DFT results

Within r2SCAN, Co2GeAs (P-6m2) is found to have a shear modulus of 56 GPa and an E of 149 GPa. sodium strontium iodide (Na2Sr3I8) (C2/m) was studied in r2SCAN, where its net magnetic moment μ equals 0.00 Bohr magnetons per atom. Within r²SCAN+rVV10, lanthanum rhodium telluride (La2RhTe) (R-3m) is found to have an elastic tensor component C11 of 101 GPa, an elastic tensor component C12 of 43.8 GPa, an elastic tensor component C13 of 49.1 GPa, an elastic tensor component C33 of 105 GPa, an elastic tensor component C44 of 29.1 GPa and an elastic tensor component C14 of 8.8 GPa. Within r²SCAN+rVV10, non-crystalline Si–C–N–H (36 at.% Si, 20 at.% C, 28 at.% N and 16 at.% H, 2.019 g/cc) (remark: a learned potential made the glass) is found to have an E of 116 GPa, an average bond distance of 1.809 angstrom, an energy of formation of -0.368 eV per atom and a P of -3.2 GPa.